First-principles data

Formula & Symmetry & Theory & Result \\
\hline
GaZn5Ba6 & Cmmm & DFT (r2SCAN) & interband contribution to ε2 at 0.5 eV 50; interband contribution to ε2 at 0.75 eV 33; interband contribution to ε2 at 1 eV 27; interband contribution to ε2 at 1.25 eV 18; interband contribution to ε2 at 1.5 eV 12; interband contribution to ε2 at 2 eV 14 \\
Pt6TaY & P4/mmm & DFT (r2SCAN) & interband contribution to ε2 at 3 eV 27; interband contribution to ε2 at 5 eV 9.7 \\
Ir2Mg4LaCa & Amm2 & DFT (r2SCAN) & interband contribution to ε2 at 0.5 eV 61; interband contribution to ε2 at 0.75 eV 52; interband contribution to ε2 at 1 eV 28; interband contribution to ε2 at 1.25 eV 22; interband contribution to ε2 at 1.5 eV 20; interband contribution to ε2 at 2 eV 14 \\
In3Cu2RhLa3 & P-62m & DFT (r2SCAN) & interband contribution to ε2 at 0.5 eV 66; interband contribution to ε2 at 0.75 eV 49; interband contribution to ε2 at 1 eV 31; interband contribution to ε2 at 1.25 eV 17; interband contribution to ε2 at 1.5 eV 20; interband contribution to ε2 at 2 eV 21 \\